At the PBEsol+D3(BJ) level, GaAl<sub>3</sub>BSb<sub>5</sub> in #160 (remark: doubtful: it includes the strain energy of another functional's geometry) shows a formation energy of 0.17 eV per atom.

At the HSE06 hybrid DFT level, a GaMoO<sub>4</sub>(110) slab in #109 (outermost layer half a layer of O, subsurface half a layer of O, GaMo, 2 O, 2 O and GaMo, from the bulk band edges) shows a surface electron affinity of 5.23 eV.

At the r2SCAN meta-GGA level, FeNi in #12 shows a nearest neighbours (Fe–Fe) of 2.46 Å and a nearest neighbours (Fe–Ni) of 2.49 Å.

According to rVV10, LaCr2Si2C in P4/mmm has a density of states within about 0.4 eV of the Fermi level of 0.732 states/eV per atom.

At the HSE06 hybrid DFT level, AuPO<sub>4</sub> in #15 shows a calculated least direct gap of 3.56 eV, a calculated band gap with spin-orbit coupling of 3.64 eV and a calculated least direct gap with spin-orbit coupling of 3.64 eV.

At the DFT (PBEsol) level, a Ti<sub>3</sub>Nb<sub>2</sub>Fe<sub>3</sub>Ru<sub>2</sub>Sb<sub>5</sub>(121) slab in #44 shows a surface energy of 1.79 J/m².

At the r2SCAN meta-GGA level, Ba<sub>3</sub>Sr<sub>3</sub>O<sub>2</sub>S<sub>4</sub> in #8 (remark: doubtful) shows an electron effective mass of 0.48 electron masses.

At the r2SCAN meta-GGA level, Y4PtGe8 in Pmm2 shows an electrons per atom (filled shells, Ge 4p) of 2.8 and a band centre from the Fermi level (filled shells, Ge 4p) of -2.87 eV.

According to r²SCAN+rVV10 with HSE06 band edges, N on the O site in alpha-MoO<sub>3</sub> (4c position, (x, y, z) = (0.23, 0.25, 0.03)) (remark: further charges may be stable) has a transition level above valence band (+3/+2) of 1.49 eV, a transition level below conduction band (+3/+2) of 1.78 eV, a transition level above valence band (+2/+1) of 1.59 eV, a transition level below conduction band (+2/+1) of 1.69 eV, a transition level above valence band (+1/-1) of 2.06 eV and a transition level below conduction band (+1/-1) of 1.21 eV.

At the DFT (PBEsol) level, CsCoS2 in Immm shows a formation energy of -0.74 eV per atom.

According to r²SCAN+rVV10, an I-42m Zr<sub>3</sub>GeO<sub>8</sub> (001)/F-43m BeS (110) junction has a work of separation of 0.96 J/m², a shortest distance across of 1.60 Å and an interface dipole of -1.29 eV.

According to r2SCAN meta-GGA, RbCa(NH2)3 in C2/c has an electron density of states mass of 0.47 m_e, an effective density of conduction states at 300 K of 8.2e+18 per cm³, a distance to the next conduction band of 2.30 eV, a hole mass of 2.3 m_e, a hole density of states mass of 3.2 m_e and an effective density of valence states at 300 K of 1.5e+20 per cm³.

At the r²SCAN with HSE06 band edges level, a F vacancy in CaInF<sub>5</sub> in #15 (8f lattice site located at 0.24, 0.03, 0.63) (remark: further charges may be stable) shows a zero phonon line (hole capture at charge 0) of 5.53 eV, a relaxation energy (hole capture at charge 0) of 2.41 eV, a mean phonon energy (hole capture at charge 0) of 39 meV, a lower bound on the Huang Rhys factor (hole capture at charge 0) of 61.7, a classical barrier to nonradiative capture (hole capture at charge 0) of 1.01 eV and an emission peak if radiative (hole capture at charge 0) of 3.12 eV.

At the r2SCAN meta-GGA level, Sc<sub>2</sub>RuCuGa<sub>4</sub> in #38 shows an interband ε2 (3 eV) of 16 and an interband ε2 (5 eV) of 9.8.

At the DFT (PBEsol) level, Li<sub>2</sub>BeSnSe<sub>4</sub> in #82 shows a volume of 22.8 Å³ per atom.

At the r²SCAN+rVV10 with HSE06 band edges level, P6<sub>3</sub>/mmc Ti<sub>2</sub>InN (0001) on a Fd-3m Si (100) substrate (remark: this method failed a lab check: a barrier's change between two metals on one substrate) shows an electron barrier of 0.543 eV and a hole barrier of 0.573 eV.

At the r²SCAN+rVV10 level, PdS2 on CdI2 shows a binding energy of 11.71 meV/Å², a spacing of 3.504 Å and an interface dipole of 0.07 eV.

According to r2SCAN meta-GGA, Sc<sub>4</sub>MgRh<sub>2</sub> in #166 has a reflectance (450 nm) of 42 %, a reflectance (550 nm) of 38 %, a reflectance (633 nm) of 43 % and a reflectance (650 nm) of 43 %.

At the r2SCAN meta-GGA level, Co2CeGe2 in No. 139 shows a field gradient Vzz (Co) of -1.29 ×10²¹ V/m², a field gradient's asymmetry (Co) of 0.00, a quadrupole coupling size (Co) of 13.1 MHz, a highest NQR line (Co) of 2.80 MHz, a field gradient Vzz (Ge) of 9.13 ×10²¹ V/m² and a field gradient's asymmetry (Ge) of 0.00.

At the r²SCAN with HSE06 band edges level, Ge on P's site in KSi2P3 in C2/c (site 8f at 0.13 0.19 0.32) shows a transition level above valence band (+1/0) of 0.39 eV, a transition level below conduction band (+1/0) of 1.29 eV, a transition level above valence band (0/-1) of 0.98 eV and a transition level below conduction band (0/-1) of 0.70 eV.

At the r²SCAN with spin–orbit coupling level, p-type conduction in Sr<sub>3</sub>SeS<sub>2</sub> in #71 shows a Seebeck coefficient at 900 K (doping 1e+18 per cm³) of 700 μV/K, a Seebeck coefficient at 900 K (doping 1e+19 per cm³) of 502 μV/K, a Seebeck coefficient at 900 K (doping 1e+20 per cm³) of 310 μV/K and a Seebeck coefficient at 900 K (doping 1e+21 per cm³) of 150 μV/K.

At the r2SCAN meta-GGA level, MgPd2Zn3 in C2/c shows a mean Bader basin volume (Mg) of 5.4 Å³, a mean Bader basin volume (Pd) of 20.3 Å³ and a mean Bader basin volume (Zn) of 13.7 Å³.

At the r²SCAN+rVV10 level, Rb3Cd7TlIn3Sb13 in Cm shows a density of 5.94 g/cm³ and a cohesive energy of 2.41 eV/atom.

According to r2SCAN meta-GGA, Pt<sub>2</sub>VGa in #123 has a magnetic moment of 0.00 μB per atom.